Computed values

compound & symmetry & functional & remark & result \\
\hline
Ac2MgHfS6 & P21/c & r2SCAN+rVV10 & - & total spin moment per formula unit 0.00 μB \\
CsLi2As & R-3m & r2SCANh & - & magnetic moment 0.00 μB/formula unit \\
LiGdO2 & P21/c & DFT-r2SCAN & - & total magnetic moment per formula unit 0.00 μB \\
Ba3SiTeS4 & Pnma & HSEsol & - & net moment per formula unit 0.00 μB \\
Mg2Sc2Co & I4/mmm & vdW-DF-cx & other calculations of this phase find no net moment & magnetic moment 0.69 μB/formula unit \\
Co3NiCu3Zn & P-6m2 & LDA (VWN) & another spin order may be lower & total magnetic moment per formula unit 4.77 Bohr magnetons \\
Cs3NbS4 & I-43m & r2SCAN+rVV10 & - & magnetic moment per formula unit 0.00 μB \\
WMo2B3 & Cmcm & r2SCAN+D4 & - & total spin moment 0.00 μB per formula unit \\
SrCeGd11Cu3O24 & P1 & DFT-HSE06 & the magnetic order is undecided & magnetic moment 7.00 μB per formula unit \\
Ca3Mg3Gd2 & R-3m & DFT-PBEsol & another spin order may be lower & magnetic moment 15.73 μB per formula unit \\
Pa6Ni16Si7 & Fm-3m & DFT-r2SCAN & the magnetic order is undecided & magnetic moment per formula unit 1.54 μB \\
Ni8Sb & I4/mmm & r2SCAN+rVV10 & - & total magnetic moment per formula unit 3.88 Bohr magnetons \\
Rb4Y2CdHfO8 & P312 & r2SCAN+rVV10 & - & total magnetic moment 0.00 μB/formula unit \\
FeSiF6 & C2 & r2SCAN+U & - & total magnetic moment 0.00 μB/formula unit \\
V2RhGe & P21/m & DFT-r2SCAN & - & net moment 0.5 μB/formula unit \\
VW2MoSe8 & P3m1 & DFT (LDA) & - & total spin moment 0.06 μB per formula unit \\
TlNiTiTe3 & P21/m & r2SCAN+rVV10 & - & magnetic moment 0.00 μB per formula unit \\
HfMo4C5 & I4/m & DFT-r2SCAN & - & total spin moment per formula unit 0.00 μB \\
Y2Mg7S10 & P-1 & DFT-PBE & - & total spin moment 0.00 μB per formula unit \\
Y4TeSe3 & P63/mmc & DFT-r2SCAN & - & total spin moment 0.00 μB per formula unit \\
ThTeF2 & Pmc21 & r2SCAN+D4 & - & total spin moment 0.00 μB per formula unit \\
RbCr3O8 & P-3 & DFT-r2SCAN & the magnetic order is undecided & net moment 3.0 μB/formula unit \\
double perovskite Cs2NaBiBr6 & - & DFT-PBEsol & - & total spin moment per formula unit 0.00 μB \\
LaVS3 & Pnma & r2SCAN+rVV10 & the magnetic order is undecided & magnetic moment 2.0 μB/formula unit \\
LiFeP2O7 & P21/m & r2SCAN+U & - & net moment per formula unit 0.00 μB \\
α-MnO(OH) & - & r2SCAN+rVV10 & - & magnetic moment 0.00 μB per formula unit \\
VFe2Al5 & I4/mmm & DFT-r2SCAN & - & net moment per formula unit 0.00 μB \\
RuOsIr2 & R3m & DFT-r2SCAN & - & magnetic moment per formula unit 0.00 μB \\
Co7Sn8 & P2/m & DFT-r2SCAN & - & net moment per formula unit 6.27 μB \\
Ti2CuPd5 & I4/mmm & DFT-HSE06 & other calculations of this phase find no net moment & net magnetic moment 1.45 μB/formula unit \\
PtGa5 & I4/mcm & DFT-r2SCAN & - & magnetic moment per formula unit 0.00 μB \\
KTh2Si6N11 & P4bm & DFT-r2SCAN & - & magnetic moment per formula unit 0.00 μB \\